Calculated properties

Within SevenNet-l3i5 (machine-learned potential), MgHg$_{5}$Te$_{6}$ in P3m1, #156 is found to have a cell volume V of 440.6 Å³ and a number of atoms in the cell of 12.
In in Cmcm was studied in GGA-PBEsol, where its cell volume V equals 103.2 Å³ and its number of atoms in the cell equals 4.
Within r²SCAN, CaAl$_{12}$Si$_{4}$O$_{27}$ in P-3, #147 is found to have a cell volume V of 389.8 Å³ and a number of atoms in the cell of 44.
Within r²SCAN+rVV10, Na$_{3}$NiGaSi in P-3m1, #164 is found to have a cell volume V of 943.2 Å³ and a number of formula units Z of 6.